Computed values

Cs2RbHf3Ge3SbO16 (Cm) / r2SCANh / unit cell volume (52 atoms): 1087 Å³ / volume per atom: 20.90 Å³
Mn2SWO7 (P21) / PBE+U / unit cell volume (Z = 2): 339.5 Å³
ZnDyAsO (#129) / DFT-r2SCAN / unit cell volume: 136.7 Å³ / number of formula units Z: 2
ReVO4 (#12) / DFT-r2SCAN / unit cell volume (24 atoms): 247.2 Å³
GeSc4Te7 (P-3m1) / rev-vdW-DF2 / unit cell volume (12 atoms): 350.2 Å³
Al2CoIr (#123) / DFT-r2SCAN / unit cell volume: 49.73 Å³ / number of atoms in the cell: 4
VTaSi2P2 (#99) / DFT-PBEsol / unit cell volume: 83.34 Å³ / number of atoms in the cell: 6 / volume per atom: 13.89 Å³
RuMoNb2 (#123) / DFT-r2SCAN / unit cell volume: 65.01 Å³ / number of atoms in the cell: 4